Formula & Symmetry & System & Method & Remark & Result & lab value \\
\hline
BaSrPd2In2 & P-3m1 & - & r²SCAN & - & electrons per atom (filled shells, In 5p) 2.3; band centre from the Fermi level (filled shells, In 5p) -1.87 eV & - \\
HfTiSi2O8 & I-4m2 & keeping the HfSnSi2O8 lattice & r²SCAN & - & calculated smallest direct gap 2.831 eV & - \\
B3 BeTe & - & hole carriers & HSE06 + spin-orbit coupling & - & Seebeck coefficient at 600 K (doping 1e+18 per cm³) 530 μV/K; Seebeck coefficient at 600 K (doping 1e+19 per cm³) 334 μV/K; Seebeck coefficient at 600 K (doping 1e+20 per cm³) 156 μV/K; Seebeck coefficient at 600 K (doping 1e+21 per cm³) 53 μV/K & - \\
Ca2PbZrO6 & R3 & - & r²SCAN & - & hole mass (in the ab plane) 4.9 m_e; hole mass (along c) 3.9 m_e & - \\
alpha-ZrPt & - & - & OFR2 & - & lattice constant a 3.432 Å; lattice constant b 10.336 Å; lattice constant c 4.256 Å & - \\
SrPb3I8 & R-3m & - & r²SCAN+rVV10 & - & mean Bader charge (Sr) 1.53 e; mean Bader charge (Pb) 1.00 e; mean Bader charge (I) -0.57 e & - \\
Rb4Pu3ZrSe8 & R-3m & - & r²SCAN+rVV10 & - & states at Fermi level with spin-orbit coupling 0.86 per eV per atom & - \\
Sc4MnGa3 & R-3m & - & r²SCAN & - & mean spins with what they induce (Mn) 2.86 μB & - \\
non-crystalline ZnGaOx (Zn:Ga = 66:34) & - & - & r²SCAN+rVV10 & a learned potential made the glass; this method failed its lab check; its conductivities tend to be low & Allen-Feldman thermal conductivity at 300 K 0.762 W/(m K); thermal diffusivity at 300 K 0.289 mm²/s & - \\
Nb4SiB & P4/mcc & - & r²SCAN & - & unscreened plasma energy of free electrons 3.62 eV; least unscreened plasma energy over polarisations 3.16 eV; lowest plasmon 20.81 eV; sunlight absorbed by an opaque piece 41 %; daylight through a 10 nm film 17 %; width of hyperbolic range 0.00 eV & - \\
ScTa2Al4 & I4/mmm & - & r²SCAN & metallic, and in good metals electrons carry most of the heat & electronic thermal conductivity by Wiedemann Franz at 300 K 37 W/(m K); bulk over shear modulus 1.46; longitudinal sound speed 6.05 km/s; transverse sound speed 3.62 km/s; mean sound speed 4.01 km/s; Debye temperature 458 K; minimum lattice thermal conductivity 1.1 W/(m K) & - \\
ZrPdGa2 & Pnma & - & r²SCAN & - & quadrupole coupling size (Pd) 37.6 MHz; highest NQR line (Pd) 10.5 MHz & - \\
LiBa3TaO6 & R-3c & - & r²SCAN & - & electrons per atom (filled shells, Ba 5p) 5.9; band centre from the valence band top (filled shells, Ba 5p) -10.54 eV; electrons per atom (filled shells, Ta 5d) 2.4; band centre from the valence band top (filled shells, Ta 5d) -2.88 eV; electrons per atom (filled shells, O 2p) 5.2; band centre from the valence band top (filled shells, O 2p) -1.42 eV & - \\
NbON & P1 & - & r²SCAN & - & elastic constant (C11) 413 GPa; elastic constant (C12) 138 GPa; elastic constant (C13) 170 GPa; elastic constant (C22) 431 GPa; elastic constant (C23) 162 GPa; elastic constant (C33) 493 GPa & - \\
Bi3Al5O12 & Ia-3d & substitutional chlorine impurity at the oxygen site, at the chemical potential limit most favorable to the defect & r²SCAN with HSE06 band edges & - & formation energy with Fermi level in mid gap 3.60 eV & - \\
Ta4W & R-3m & - & r²SCAN+SOC & - & volume 18 Å³/atom & - \\
Ba3Sc2F12 & P4/mbm & holes & HSE06 + spin-orbit coupling & The holes are so heavy that they may hop rather than move in bands, which the calculation assumes & highest power factor over relaxation time (300 K) 5.3 ×10¹⁰ W/(m K² s); highest power factor over relaxation time (600 K) 7.7 ×10¹⁰ W/(m K² s); highest power factor over relaxation time (900 K) 8.7 ×10¹⁰ W/(m K² s) & - \\
CaRuO4F & C2/m & - & r²SCAN shifted to the HSE06 gap & - & calculated onset above band gap 0.03 eV; onset of direct absorption at 10 per μm 2.53 eV; direct absorption at 589 nm 0.49 per μm; efficiency of an ideal solar cell 0.5 μm thick by direct absorption 12.6 % & - \\
CdMg2OTe2 & C222 & - & r²SCAN & - & lowest optical phonon at the zone centre (negative if imaginary) -32.19 cm⁻¹ & - \\
orthorhombic KClO4 & - & - & r²SCAN & - & lattice constant a 8.788 Å; lattice constant b 5.636 Å; lattice constant c 7.238 Å & a = 8.82 Å (oP24, on the paper's own axes) \\
rock-salt PbSe & Fm-3m & - & r²SCAN+D3 & - & lattice constant a 6.140 Å & a = 6.13 Å (cubic) \\
Fe3(AsO4)2(O2)4 & P1 & - & r²SCAN+U shifted to the HSE06 gap & - & onset of direct absorption at 1 per μm 3.42 eV; calculated onset above band gap 0.16 eV; onset of direct absorption at 10 per μm 3.89 eV; direct absorption at 589 nm 0.00 per μm; efficiency of an ideal solar cell 0.5 μm thick by direct absorption 1.5 % & - \\
ordered NbW1.5Mo1.5 & Immm & - & r²SCAN & - & nearest neighbours (W–Mo) 2.74 Å; nearest neighbours (W–W) 2.74 Å; nearest neighbours (Mo–Mo) 2.75 Å; nearest neighbours (Nb–Mo) 2.78 Å & - \\
Ba2Gd(BO3)2Cl & P21/m & (001) slab, outermost layer Ba, subsurface Cl, from the bulk band edges & r²SCAN & - & surface electron affinity 0.1 eV & - \\